Calculated properties

Formula, Space group, Case, Theory, Remark, (0/1-) level relative to the valence band maximum [eV], (0/1-) level's depth below the conduction band minimum [eV]
Ca₂Zr₃O₈, "C2/m, monoclinic", "Al on the Zr site, at (0, 0, 0), Wyckoff 2a", r2SCAN with HSE06 band edges, further charges may be stable, 1.53, 3.86